{"compound": "cubic Laves phase GdNi2", "method": "r²SCAN", "conventional cell volume (Z = 8) [Å³]": 364.8, "volume per atom [Å³]": 15.20}
{"compound": "LuBi3O6", "space_group": "No. 7", "method": "r²SCAN", "conventional cell volume (20 atoms) [Å³]": 311.6}
{"compound": "Sr8Fe3N8", "space_group": "No. 12", "method": "r²SCAN", "conventional cell volume [Å³]": 714.4, "number of atoms in the cell": 38}
{"compound": "Ti3Pt5Ag4", "space_group": "No. 8", "method": "GGA-PBEsol", "conventional cell volume [Å³]": 377.4, "number of atoms in the cell": 24}
{"compound": "Hf4AgN2S", "space_group": "No. 187", "method": "optB88-vdW", "conventional cell volume (8 atoms) [Å³]": 122.0, "volume per atom [Å³]": 15.25}
{"compound": "CaGeB2O6", "space_group": "No. 15", "method": "r²SCAN", "conventional cell volume (40 atoms) [Å³]": 346.8}
{"compound": "AuVTe4", "space_group": "No. 14", "method": "r²SCAN+rVV10", "conventional cell volume (Z = 2) [Å³]": 312.2, "volume per atom [Å³]": 26.02}
{"compound": "Ni3Pd3InSn", "space_group": "No. 25", "method": "GGA-PBEsol", "conventional cell volume (Z = 1) [Å³]": 122.8}